First-principles data

Task: estimate the DFT (r2SCAN) result for VAu₈ intermetallic (space group I4/mmm, #139).
Answer: log moment slope with log volume 0.18 and hydrostatic bulk modulus 145 GPa

Q: What does DFT (r2SCAN) give for Ruddlesden-Popper dibarium stannate?
A: The highest polar longitudinal frequency is 664 cm-1.